With r²SCAN+U, we obtain for Mg₂NiO₃ (space group C2/m, no. 12) (at a temperature of 600 K) an a-axis phonon thermal conductivity κ_ph of 12 W/(m K), a b-direction phonon thermal conductivity k_ph of 10 W/(m K) and a lattice part of the thermal conductivity along c of 11 W/(m K). With TM, we obtain for CaMgSb (space group I4/mmm, no. 139) a density of states N(E) averaged over approximately E_F ± 0.2 eV of 0.257 states/eV per atom.